Computed values

crystal, symmetry, case, theory, remark, result
C₁₃H₁₄CdCl₂N₂, P2/c, -, r2SCAN+rVV10, -, DOS effective mass m*_DOS (holes) 3.6 mₑ; NV (300 K) 1.7e+20 per cm³; energy separation between the two highest valence bands 0.00 eV
Ga₃LaSc₂, P4/mmm, under biaxial strain of -1.6% in the (001) plane, HSE06 hybrid DFT, -, calculated VBM–CBM gap 0.00 eV
Co₂InNb₂Sb, I4̄2d, -, r2SCAN + SOC, "The undoped crystal's own electrons and holes change the coefficient by 10 μV/K or more up to 10¹⁹ per cm³ at 900 K, and the second set's often at heavier doping and lower temperature too. Those values hang on the gap, and on giving electrons and holes the same relaxation time. HSE06 gives these bands a gap of 0.89 eV", "thermoelectric power of the undoped crystal parallel to the a axis at 600 K 359 μV K⁻¹; thermoelectric power of the undoped crystal parallel to the a axis at 900 K 183 μV K⁻¹; c-axis Seebeck coefficient αc (undoped, T = 600 K) -132 μV K⁻¹; c-axis Seebeck coefficient αc (undoped, T = 900 K) -126 μV K⁻¹"
CrHfTiO7, P2/c, -, r2SCAN+rVV10, -, calculated minimum direct band gap 1.82 eV
SSc₄Te₅, C2/m, -, r2SCAN + SOC, "The undoped crystal's own electrons and holes change the coefficient by 10 μV/K or more up to 10²¹ per cm³ at 300 K, up to 10²¹ at 600 K and up to 10²¹ at 900 K, and the second set's often at heavier doping and lower temperature too. Those values, of which some even have their sign reversed, hang on the overlap, and on giving electrons and holes the same relaxation time. r2SCAN can close a real gap", "S (undoped, third-best conducting axis, 300 K) 22 μV K⁻¹; S (undoped, third-best conducting axis, 600 K) 24 μV K⁻¹; S (undoped, third-best conducting axis, 900 K) 12 μV K⁻¹"
KBCl4, P21/m, -, r2SCAN+rVV10, -, minimum boron–chlorine bond distance d_min 1.86 angstrom; minimum potassium–chlorine bond distance d_min 3.14 angstrom
Hg₂NO₄, P2₁/c, -, r2SCAN+rVV10, -, E above hull 0.0 meV per atom; crystal binding energy relative to isolated atoms 2.95 eV per atom; theoretical density 7.75 g/cc; ΔHf (incl. SOC) -0.423 eV per atom
AlPdTi(101̄1), P6₃/mmc, "Pd termination above Ti and, on the other side, Al termination above Ti", r2SCAN meta-GGA, -, surface energy γ̄ (mean of top and bottom surfaces) 1.99 J m⁻²; tensile surface stress averaged over both faces and all in-plane directions 1.5 N/m